DFT results

Within r2SCAN meta-GGA, La3Fe3Ga (space group Cmcm) is found to have a density of 6.74 g/cm³. rhombohedral CdO (cadmium(II) oxide) (space group R3m) (at 300 kelvin) was studied in r2SCAN meta-GGA, where its frequency below which heat is carried in 100 nm grains (50%) equals 66 cm-1 and its frequency below which heat is carried in 100 nm grains (90%) equals 152 cm-1. trigonal CaPdPt₂Si₂ (space group P3̄m1) was studied in r2SCAN meta-GGA, where its unscreened plasma energy of free electrons equals 6.00 eV, its least unscreened plasma energy over polarisations equals 2.61 eV, its lowest plasmon equals 17.52 eV, its plasmonic quality −ε1/ε2 at 633 nm equals 0.56 and its sunlight absorbed by an opaque piece equals 37 %. Within r2SCAN+U, monoclinic Ba₂Ce(CO₃)₃F (space group P2₁/m) is found to have a rms displacement along one axis at 0 K (Ba) of 0.037 Å, a rms displacement along one axis at 0 K (Ce) of 0.034 Å, a rms displacement along one axis at 0 K (C) of 0.052 Å, a rms displacement along one axis at 0 K (O) of 0.064 Å and a rms displacement along one axis at 0 K (F) of 0.068 Å.